First-principles data

Y5Tl3 (P63/mcm), (10-11) surface, ending in Y over YTl
functional: DFT (r2SCAN)
out-of-plane displacement of outer yttrium atoms (positive away from the slab centre): -0.52 Å

Co3FeGa2 (#164), (0001) facet, top layer half a layer of Ga, then Co and Ga
functional: DFT (r2SCAN)
out-of-plane displacement of outer gallium atoms (positive away from the slab centre): -0.09 Å

Co2Ge2Lu (#139), (101) facet, top layer half a layer of Lu, then Co
functional: DFT (r2SCAN)
out-of-plane displacement of outer lutetium atoms (positive away from the slab centre): -0.31 Å

Ca5Al6O14 (Cmc21), (010) surface, ending in 2 O (out of CaO2) over half a plane of Al2O2, Ca (out of CaO2) and 2 O
functional: DFT (r2SCAN)
out-of-plane displacement of outer oxygen atoms (positive away from the slab centre): -0.28 Å

In2GeSe4 (C2/m), (201) surface, ending in Se over Se and In
functional: r2SCAN+rVV10
out-of-plane displacement of outer selenium atoms (positive away from the slab centre): 0.00 Å

C2TaTi (#123), (100) facet, top layer half a layer of TaC, then TiC
functional: DFT (r2SCAN)
out-of-plane displacement of outer tantalum atoms (positive away from the slab centre): -0.25 Å
out-of-plane displacement of outer carbon atoms (positive away from the slab centre): -0.09 Å

BaNi2P2 (I4/mmm), (103) surface, ending in Ni over BaP2
functional: DFT (r2SCAN)
out-of-plane displacement of outer nickel atoms (positive away from the slab centre): -0.41 Å

PPtSc (#62), (100) facet, top layer Sc, then Pt
functional: DFT (r2SCAN)
out-of-plane displacement of outer scandium atoms (positive away from the slab centre): -0.23 Å

half-Heusler FeSbV, (100) facet, top layer half a layer of Fe, then VSb
functional: DFT (r2SCAN)
out-of-plane displacement of outer iron atoms (positive away from the slab centre): -0.17 Å

Cu(SCN)2 (P-1), (101) surface, ending in Cu(SCN)2 over Cu(SCN)2
functional: r2SCAN+rVV10
out-of-plane displacement of outer sulfur atoms (positive away from the slab centre): 0.03 Å
out-of-plane displacement of outer carbon atoms (positive away from the slab centre): 0.01 Å
out-of-plane displacement of outer nitrogen atoms (positive away from the slab centre): 0.00 Å
out-of-plane displacement of outer copper atoms (positive away from the slab centre): -0.11 Å

CuPd3Sc4 (#123), (110) facet, top layer CuPd3Sc4, then CuPd3Sc4
functional: DFT (r2SCAN)
out-of-plane displacement of outer scandium atoms (positive away from the slab centre): 0.01 Å
out-of-plane displacement of outer palladium atoms (positive away from the slab centre): -0.22 Å
out-of-plane displacement of outer copper atoms (positive away from the slab centre): -0.27 Å

EuCuP (P63/mmc), (0001) surface, ending in half a plane of Eu over CuP
functional: DFT (r2SCAN)
out-of-plane displacement of outer europium atoms (positive away from the slab centre): -0.25 Å